| Crystal | Space group | Theory | Formation energy from the elements [eV/atom] |
|---|---|---|---|
| MoCdTeO6 | P-421m | DFT (r2SCAN) | -1.7 |
| Ta2Sn4O9 | P3m1 | r2SCAN+rVV10 | -2.1 |